Calculated properties

1. V₂CaO₅ (space group No. 59): Boltzmann equation in the hybrid HSE06 off-diagonal share of the phonon thermal conductivity at room temperature calculated with HSE06 5.74 %, mean relative phonon linewidth at room temperature (HSE06) 1.8 %